We ran r2SCAN on Fe₂Rh₉Cu (space group P4/mmm, #123) and found that its 3d orbital population per Fe atom (occupied states) is 6.4, its band center ε_3d − E_F of occupied Fe states is -3.66 eV, its 4d orbital population per Rh atom (occupied states) is 8.3, its band center ε_4d − E_F of occupied Rh states is -2.81 eV, its 3d orbital population per Cu atom (occupied states) is 9.7 and its band center ε_3d − E_F of occupied Cu states is -2.71 eV. When InGaF₆ (space group P3̄1c, #163) is calculated with r2SCAN, the energy above hull (E_hull) is 7 meV per atom, the cohesive energy (E_coh) is 4.17 eV atom⁻¹ and the calculated density is 4.92 g cm⁻³. We ran r2SCAN on a (100) slab of olivine-type Mg₂SiSe₄ (top layer Mg, then 2 Se) and found that its out-of-plane displacement of outer magnesium atoms (positive away from the slab centre) is -1.65 Å. We ran r2SCAN+U on VOF₂ (space group P1, #1) and found that its hole eff. mass (3° from a) is 3.7 m0 and its effective hole mass 26° away from the [11̄1] direction is 36 m0. Measurements on SiO2 (amorphous) find a band gap of 8.9 eV (approximate). We ran r2SCAN on SiO2 (space group Pm-3m) and found that its calculated E_gap is 6.4 eV. When Nd₄Ge₃S₁₂ (space group R3c, #161) is calculated with r2SCAN, the electron band mass is 3.20 m0. We ran r2SCAN+rVV10 with HSE06 band edges on a Pr(0001) (P6₃/mmc)/La₂O₃(0001) (P3̄m1) stack (remark: this method failed a lab check: a barrier's change between two metals on one substrate; 4f levels left out) and found that its Φ_Bn is 0.928 eV and its Φ_Bp is 4.35 eV. We ran r2SCAN on TiMoFe₄ (space group F4̄3m, #216) and found that its mean atomic volume is 13 Å³ per atom. We ran r2SCAN on NiPdPtIn (space group F4̄3m, #216) and found that its average QTAIM atomic volume of Ni is 11.5 Å^3, its average QTAIM atomic volume of Pd is 16.3 Å^3, its average QTAIM atomic volume of Pt is 19.4 Å^3 and its average QTAIM atomic volume of In is 13.7 Å^3. We ran r2SCAN on the interface between crystalline Zr₃TaN₄ and amorphous ZrO₂, with 4.5 O/nm² at the interface (remark: a learned potential made the glass; this method failed its lab check) and found that its metal gate effective work function is 4.023 eV. We ran r2SCAN on Ba₂(BO₃)Br (space group P3̄m1, #164) (T = 600 K) and found that its median phonon MFP for thermal transport is 11 nm, its thermal-conductivity-weighted median phonon group velocity is 1.9 km s⁻¹ and its median heat-carrier lifetime is 4.7 ps. When RbLi₂BrCl₂ (space group Immm, #71) (+0.8% uniaxial strain parallel to [010]) is calculated with PBEsol, the electron band mass is 0.39 m0. We ran r2SCAN on CrPd₅Se (space group P4/mmm, #123) and found that its volume dependence of the magnetic moment, ∂ln m/∂ln V is 0.32 and its modulus of hydrostatic compression is 147 GPa. We ran r2SCAN on Sc4GaPSe2 (space group P2/m) and found that its stiffness matrix element C44 is 68.3 GPa, its stiffness matrix element C55 is 63.9 GPa, its stiffness matrix element C66 is 49.3 GPa, its stiffness matrix element C15 is -14.3 GPa, its stiffness matrix element C25 is 21.0 GPa and its stiffness matrix element C35 is 1.5 GPa. When CaIr₂Ge₂ (space group I4/mmm, #139) is calculated with r2SCAN, the average linear TEC at T = 1000 K is 9.9 ppm/K. When a (110) thin film of TaOsSb (around 13 Å in thickness, indices relative to the ordered structure's axes) is calculated with r2SCAN, the vacuum work function is 4.3 eV. When C15H13ClN2O (space group P21) is calculated with r2SCAN+rVV10, the average QTAIM atomic volume of C is 10.0 Å^3, the average QTAIM atomic volume of H is 6.2 Å^3, the average QTAIM atomic volume of O is 16.4 Å^3, the average QTAIM atomic volume of N is 15.4 Å^3 and the average QTAIM atomic volume of Cl is 32.6 Å^3. When HgGaAlSe₄ (space group I4̄, #82) is calculated with r2SCAN+rVV10, the electron density-of-states effective mass is 0.17 m0, the effective density of states in the conduction band at 300 K is 1.8e+18 per cm³, the energy difference between the first and second conduction bands is 1.98 eV, the valence-band hole effective mass is 0.75 m0, the m_dh* is 1.5 m0 and the N_v at 300 K is 4.4e+19 per cm³. When Ti5Pt3O (space group P63/mcm) is calculated with r2SCAN, the ħω_p is 2.69 eV, the v_F,rms is 2.18 ×10⁵ m/s, the ρ_0λ product is 16.4 ×10⁻¹⁶ Ω m², the smallest principal plasma frequency is 2.13 eV, the highest plasma frequency ω_p in any direction is 3.55 eV and the ρλ product along the best axis is 10.1 ×10⁻¹⁶ Ω m². We ran r2SCAN+rVV10 on a (0001) slab of 1T-VS₂ (top layer S, then V) and found that its surface energy is 0.2 J/m2. Experimentally, MgSnO3 (phase not stated) has an optical gap of 3.38 eV (film, direct allowed, spray-deposited from 1:1 Mg:Sn solution, annealed at 500 C, Tauc plot). When MgSnO₃ (space group Pbca, #61) is calculated with HSE06 with spin-orbit coupling, the calculated E_gap is 3.2 eV. When Mn₃TeO₈ (space group C2/m, #12) is calculated with optB86b-vdW (remark: not the ground state), the average DOS within approximately ±0.4 eV of the Fermi level is 0.325 states/eV per atom and the spin polarisation in the vicinity of the Fermi level is 29.61 %. We ran r2SCAN on LiHfRhPb (space group F4̄3m, #216) and found that its median photon energy of the optical transitions is 3.263 eV. We ran HSE06+SOC on mobile electrons in BTe (space group R3̄m, #166) and found that its thermopower at 900 K for a doping level of 1e+18 cm⁻³ is -743 uV/K, its thermopower at 900 K for a doping level of 1e+19 cm⁻³ is -545 uV/K, its thermopower at 900 K for a doping level of 1e+20 cm⁻³ is -349 uV/K and its thermopower at 900 K for a doping level of 1e+21 cm⁻³ is -164 uV/K.